DFT results

We ran HSE06 on Cr8O21 in P-1 and found that its ion-clamped dielectric constant is 3.96, its refractive index (RI) is 1.99, its birefringence δ is 0.178, its reflectivity below the band gap is 0.110 and its electronic dipole polarizability is 48.1 Å³ per formula unit. When CdI2-type cobalt dibromide is calculated with PBEsol+U (remark: on the crystal relaxed again in that, with a U of 3.32 eV on Co), the ion-clamped dielectric constant is 4.50. We ran HSE06 on K2MgF4 in I4/mmm and found that its ion-clamped dielectric constant is 1.92, its refractive index (RI) is 1.39, its birefringence δ is 0.002, its reflectivity below the band gap is 0.026 and its electronic dipole polarizability is 5.78 Å³ per formula unit. In the lab, it shows a refractive index of 1.379 (at 589 nm, middle principal value). When ScTiTaO6 in P42nm is calculated with HSE06, the ion-clamped dielectric constant is 4.95, the refractive index (RI) is 2.22, the birefringence δ is 0.121, the reflectivity below the band gap is 0.144 and the electronic dipole polarizability is 13.8 Å³ per formula unit. We ran r2SCAN+rVV10 and HSE06 on Ba2BiFeS5 in Pnma and found that its ion-clamped dielectric constant is 6.20, its ionic contribution to the dielectric constant is 8.07, its refractive index (RI) is 2.49, its birefringence δ is 0.044, its reflectivity below the band gap is 0.182 and its electronic dipole polarizability is 36.0 Å³ per formula unit. We ran r2SCAN and r2SCAN+rVV10 on barium tetrachloroaluminate in P2/c and found that its ion-clamped dielectric constant is 2.52, its ionic contribution to the dielectric constant is 2.43, its refractive index (RI) is 1.59, its birefringence δ is 0.037, its reflectivity below the band gap is 0.052 and its electronic dipole polarizability is 26.1 Å³ per formula unit. We ran HSE06 on GaGeMoO6 in P42nm and found that its ion-clamped dielectric constant is 5.14, its refractive index (RI) is 2.27, its birefringence δ is 0.164, its reflectivity below the band gap is 0.151 and its electronic dipole polarizability is 12.6 Å³ per formula unit. We ran r2SCAN and r2SCAN+rVV10 on AgInTeS in Cc and found that its ion-clamped dielectric constant is 8.27, its ionic contribution to the dielectric constant is 3.06, its refractive index (RI) is 2.88, its birefringence δ is 0.056, its reflectivity below the band gap is 0.234 and its electronic dipole polarizability is 19.2 Å³ per formula unit.